Computed values

1. zinc-blende SiGe (F-43m), Ge vacancy, an ordered alloy: r2SCAN (remark: v_Ge(-1) can rearrange into a lower defect; v_Ge(-2) can rearrange into a lower defect) (2-/1-) CTL above the VBM 0.61 eV
2. CaAlO(BO3) (No. 37), Si_B defect: r2SCAN with HSE06 band edges (remark: further charges may be stable) (1-/1+) CTL above the VBM 4.98 eV, (1-/1+) CTL below the CBM 1.61 eV
3. CaAl2SiO6 (No. 9), Al_Si defect: r2SCAN with HSE06 band edges (remark: further charges may be stable) (1-/0) CTL above the VBM 1.69 eV, (1-/0) CTL below the CBM 4.96 eV
4. Ca2Ge (Fm-3m), Na on Ca's site: r2SCAN with HSE06 band edges (remark: further charges may be stable) (1-/0) CTL above the VBM 0.37 eV, (1-/0) CTL below the CBM 0.66 eV
5. sinoite (Si2N2O), (F_O–V_O) defect complex: PBE0 (1+/3+) CTL above the VBM 1.26 eV, (1-/1+) CTL above the VBM 4.23 eV, (2-/1-) CTL above the VBM 6.41 eV
6. zircon-type ScAsO4, Mo_As defect: r2SCAN with HSE06 band edges (0/1+) CTL above the VBM 4.26 eV, (0/1+) CTL below the CBM 1.75 eV, (3-/2-) CTL above the VBM 5.41 eV, (3-/2-) CTL below the CBM 0.59 eV
7. Ba6Te3SeS2 (No. 12), V_Te defect, site 2a at 0 0 0: r2SCAN+rVV10 with HSE06 band edges (remark: further charges may be stable) (1+/2+) CTL above the VBM 1.35 eV, (1+/2+) CTL below the CBM 1.00 eV
8. o-HfO2 (No. 29), (Sr_Hf–Ti_Hf) defect complex: r2SCAN (3-/2-) CTL above the VBM 3.71 eV, (4-/3-) CTL above the VBM 4.82 eV
9. Cu2ZnSiSe2S2 (No. 5), N_Se defect: r2SCAN with HSE06 band edges (remark: further charges may be stable) (1-/0) CTL above the VBM 0.46 eV, (1-/0) CTL below the CBM 1.59 eV
10. CdIn4P4Se (No. 160), F_Se defect: r2SCAN+rVV10 with HSE06 band edges (remark: further charges may be stable) (1-/1+) CTL above the VBM 1.03 eV, (1-/1+) CTL below the CBM 0.22 eV
11. MgGa4O7 (C2/c), Mg on Ga's site, site 8f at 0.12 0.44 0.71: r2SCAN with HSE06 band edges (1-/0) CTL above the VBM 1.70 eV, (1-/0) CTL below the CBM 2.80 eV
12. BaCa2Si3O9 (No. 2), V_O defect, site 2i at 0.23 0.6 0.88: DD-RSH-CAM (0/2+) CTL above the VBM 4.26 eV, (0/2+) CTL below the CBM 4.43 eV, (1-/0) CTL above the VBM 7.93 eV, (1-/0) CTL below the CBM 0.76 eV, (2-/1-) CTL above the VBM 8.59 eV, (2-/1-) CTL below the CBM 0.10 eV
13. MoO3 (No. 176), F_O defect, site 6h at 0.01 0.28 0.25: DD-RSH-CAM (remark: further charges may be stable) (0/1+) CTL above the VBM 3.42 eV, (0/1+) CTL below the CBM 2.61 eV
14. monoclinic ZrO2 (P21/c), Nb on Zr's site next to Sr on Zr's site: HSE06 (remark: the host may rearrange around Nb_Zr–Sr_Zr(+1)) (1-/1+) CTL above the VBM 1.07 eV, (1-/1+) CTL below the CBM 4.14 eV
15. Sc2In4O9 (No. 165), V_O defect, site 12g at 0.04 0.36 0.92: r2SCAN with HSE06 band edges (remark: further charges may be stable) (1+/2+) CTL above the VBM 2.65 eV, (1+/2+) CTL below the CBM 1.36 eV, (0/1+) CTL above the VBM 2.77 eV, (0/1+) CTL below the CBM 1.24 eV
16. TlLaGeSe4 (Pbca), Al on Ge's site: HSE06 (remark: further charges may be stable) (1-/1+) CTL above the VBM 0.20 eV, (1-/1+) CTL below the CBM 1.79 eV
17. amorphous Ta2O5, W on Ta's site, mean over sites: HSE06 (remark: this method failed its lab check; a learned potential made the glass) (0/1+) CTL above the VBM 3.67 eV, (0/1+) CTL below the CBM 1.22 eV, (1-/0) CTL above the VBM 4.21 eV, (1-/0) CTL below the CBM 0.68 eV, (2-/1-) CTL above the VBM 4.74 eV, (2-/1-) CTL below the CBM 0.14 eV
18. NaPrO2 (No. 141), V_Pr defect: r2SCAN with HSE06 band edges (remark: 4f levels left out) (3-/2-) CTL above the VBM 1.98 eV, (3-/2-) CTL below the CBM 2.76 eV
19. Cd2BeO3 (Cmc21), Cl on O's site, site 8b at 0.14 0.19 0.55: HSE06 (remark: further charges may be stable) (0/1+) CTL above the VBM 2.12 eV, (0/1+) CTL below the CBM 0.03 eV
20. double perovskite Ba2TmNbO6, V_Nb defect: DD-RSH-CAM (remark: 4f levels left out) (1-/3+) CTL above the VBM 2.43 eV, (1-/3+) CTL below the CBM 3.20 eV, (5-/1-) CTL above the VBM 2.80 eV, (5-/1-) CTL below the CBM 2.82 eV
21. BaHI3O9 (No. 14), H_i defect: HSE06 (1-/1+) CTL above the VBM 2.96 eV, (1-/1+) CTL below the CBM 1.78 eV
22. Sr2CaO3 (No. 164), Li_Ca defect: DD-RSH-CAM (1-/0) CTL above the VBM 1.96 eV, (1-/0) CTL below the CBM 4.53 eV
23. InGaZnO4 (No. 10), (Sn_In–W_In) defect complex, an ordered alloy: HSE06 (remark: Sn_In–W_In(+4) may not be converged) (3+/4+) CTL above the VBM 1.84 eV, (3+/4+) CTL below the CBM 1.14 eV
24. Cu2P7 (No. 12), O_P defect, site 8j at 0.12 0.34 0.17: HSE06 (1-/0) CTL above the VBM 0.72 eV, (1-/0) CTL below the CBM 0.56 eV
25. BaS2 (No. 15), O_S defect: r2SCAN+rVV10 with HSE06 band edges (remark: further charges may be stable) (0/1+) CTL above the VBM 0.61 eV, (0/1+) CTL below the CBM 2.10 eV
26. Na4AgF5 (Immm), S on F's site, site 2d at 0.5 0 0.5: HSE06 (remark: further charges may be stable) (1-/0) CTL above the VBM 1.49 eV, (1-/0) CTL below the CBM 2.19 eV
27. thortveitite-type Sc2Si2O7, V_Si defect: r2SCAN with HSE06 band edges (remark: further charges may be stable) (4-/2-) CTL above the VBM 3.19 eV, (4-/2-) CTL below the CBM 3.20 eV
28. Sr3Al2P4 (No. 15), V_P defect, site 8f at 0.16 0.08 0.58: r2SCAN with HSE06 band edges (2+/3+) CTL above the VBM 0.26 eV, (2+/3+) CTL below the CBM 1.72 eV, (1+/2+) CTL above the VBM 0.49 eV, (1+/2+) CTL below the CBM 1.49 eV, (0/1+) CTL above the VBM 1.48 eV, (0/1+) CTL below the CBM 0.49 eV
29. Rb3Pr3P4S16 (No. 2), Pr_Rb defect, site 2i at 0.23 0.42 0.65: HSE06 (remark: further charges may be stable; 4f levels left out) (0/2+) CTL above the VBM 2.03 eV, (0/2+) CTL below the CBM 1.24 eV
30. CdGeN2 (No. 122), Ge_i defect: r2SCAN with HSE06 band edges (remark: further charges may be stable) (3+/4+) CTL above the VBM 0.88 eV, (3+/4+) CTL below the CBM 1.14 eV, (2+/3+) CTL above the VBM 1.01 eV, (2+/3+) CTL below the CBM 1.01 eV, (1+/2+) CTL above the VBM 1.96 eV, (1+/2+) CTL below the CBM 0.06 eV
31. Ag2GeTeS2 (No. 44), Al_Ge defect: r2SCAN+rVV10 with HSE06 band edges (1-/0) CTL above the VBM 0.03 eV, (1-/0) CTL below the CBM 0.95 eV
32. Bi6HfO8(PO4)2 (C2), Fe on Hf's site: r2SCAN with HSE06 band edges (remark: further charges may be stable) (1-/0) CTL above the VBM 1.41 eV, (1-/0) CTL below the CBM 2.70 eV, (2-/1-) CTL above the VBM 3.27 eV